CaGa2Se2Te2 in Cccm was studied in PET-OMAD-S (machine-learned potential), where its G_H equals 17.17 GPa, its Young's modulus (Voigt–Reuss–Hill average) equals 43.60 GPa, its ν_H equals 0.270, its longitudinal acoustic velocity (polycrystalline average) equals 3.259 km/s, its polycrystalline transverse sound velocity equals 1.830 km/s and its Debye temperature from elastic constants equals 201.1 K. NiSn4 in P3121 was studied in PET-OMat-S (machine-learned potential), where its G_H equals 21.16 GPa, its Young's modulus (Voigt–Reuss–Hill average) equals 56.54 GPa, its single-crystal elastic constant C11 equals 81.21 GPa, its single-crystal elastic constant C12 equals 45.21 GPa, its single-crystal elastic constant C13 equals 41.79 GPa and its single-crystal elastic constant C33 equals 99.52 GPa. Within DFT-PBEsol, tetragonal LiCo2GaSe4 in #121 is found to have a G_H of 19.30 GPa, a Young's modulus (Voigt–Reuss–Hill average) of 51.73 GPa, a maximum atom-resolved spin moment of 1.747 μ_B, a ν_H of 0.340 and a longitudinal acoustic velocity (polycrystalline average) of 3.954 km/s. Mg4MnSe2Te3 in Imm2 was studied in PET-OMat-S (machine-learned potential) (remark: not the ground state), where its G_H equals 13.65 GPa, its Young's modulus (Voigt–Reuss–Hill average) equals 36.71 GPa, its ν_H equals 0.344, its longitudinal acoustic velocity (polycrystalline average) equals 3.924 km/s, its polycrystalline transverse sound velocity equals 1.913 km/s and its Debye temperature from elastic constants equals 204.0 K. Within PET-OMat-S (machine-learned potential), Y4Ru3In in P4/mmm is found to have a G_H of 38.02 GPa, a Young's modulus (Voigt–Reuss–Hill average) of 100.5 GPa, a single-crystal elastic constant C11 of 147.2 GPa, a single-crystal elastic constant C12 of 70.91 GPa, a single-crystal elastic constant C13 of 68.33 GPa and a single-crystal elastic constant C33 of 137.1 GPa. monoclinic Sr2Al2O5 in #12 was studied in MACE-MPA-0 (machine-learned potential), where its G_H equals 62.68 GPa, its Young's modulus (Voigt–Reuss–Hill average) equals 156.8 GPa, its ν_H equals 0.251, its longitudinal acoustic velocity (polycrystalline average) equals 6.597 km/s, its polycrystalline transverse sound velocity equals 3.803 km/s and its Debye temperature from elastic constants equals 532.4 K. rhombohedral Ba2AuO2I in #166 was studied in DFT-PBEsol, where its G_H equals 13.71 GPa, its Young's modulus (Voigt–Reuss–Hill average) equals 37.18 GPa, its single-crystal elastic constant C11 equals 67.05 GPa, its single-crystal elastic constant C12 equals 38.01 GPa and its single-crystal elastic constant C13 equals 28.22 GPa. Within DFT-HSE06, tetragonal Sc3Pt2Zn in #123 is found to have a G_H of 56.01 GPa, a Young's modulus (Voigt–Reuss–Hill average) of 144.3 GPa, a single-crystal elastic constant C11 of 180.4 GPa, a single-crystal elastic constant C12 of 96.33 GPa, a single-crystal elastic constant C13 of 74.97 GPa and a single-crystal elastic constant C33 of 170.0 GPa. Within MACE-MPA-0+D3(BJ) (machine-learned potential), orthorhombic SrYAuS3 in #63 is found to have a G_H of 23.97 GPa, a Young's modulus (Voigt–Reuss–Hill average) of 63.29 GPa, a ΔE relative to P21/m of -17.01 meV/atom, a ν_H of 0.321, a longitudinal acoustic velocity (polycrystalline average) of 3.917 km/s and a polycrystalline transverse sound velocity of 2.013 km/s. CsNa2YCl6 in R3 was studied in PET-OMAD-S (machine-learned potential), where its G_H equals 6.82 GPa, its Young's modulus (Voigt–Reuss–Hill average) equals 17.86 GPa, its single-crystal elastic constant C11 equals 23.64 GPa, its single-crystal elastic constant C12 equals 12.03 GPa, its single-crystal elastic constant C13 equals 10.09 GPa and its single-crystal elastic constant C33 equals 29.02 GPa. Within PET-MAD-S 1.6 (machine-learned potential), PtSn3S8 in R-3m is found to have a G_H of 29.26 GPa, a Young's modulus (Voigt–Reuss–Hill average) of 72.74 GPa, a single-crystal elastic constant C11 of 85.19 GPa, a single-crystal elastic constant C12 of 26.10 GPa, a single-crystal elastic constant C13 of 23.99 GPa and a single-crystal elastic constant C33 of 107.4 GPa. Within DFT-HSE06, trigonal SnGeSi4 in #156 is found to have a G_H of 54.79 GPa, a Young's modulus (Voigt–Reuss–Hill average) of 133.8 GPa, a single-crystal elastic constant C11 of 157.5 GPa, a single-crystal elastic constant C12 of 43.57 GPa, a single-crystal elastic constant C13 of 35.63 GPa and a single-crystal elastic constant C33 of 176.0 GPa.